Sr$_3$P$_2$O$_2$S$_6$ (space group P-3) was studied in hybrid DFT (HSE06), where its magnetic moment equals 0.00 μB per formula unit.
Within DFT (r2SCAN), the Ti-Os-Ga compound TiOs$_2$Ga$_2$ (space group I4/mmm) is found to have a magnetic moment of 0.00 μB per formula unit.